Computed values

| Formula | Space group | Functional | Result |
|---|---|---|---|
| AlO (aluminum monoxide) | No. 58 | r2SCAN meta-GGA | unit cell volume (8 atoms) 115.4 Å³ |
| Ba3SrBe2As4 | No. 8 | HSE06 hybrid DFT | volume of the conventional unit cell (20 atoms) 590.9 Å³ |
| Ta14W13MoO76Te | No. 146 | r2SCAN+rVV10 | conventional cell volume (hexagonal axes) 4927 Å³; number of formula units Z 3 |
| Li4Ga3H12(BH4) | Cm | r2SCAN meta-GGA | unit cell volume 500.2 Å³; number of formula units Z 2 |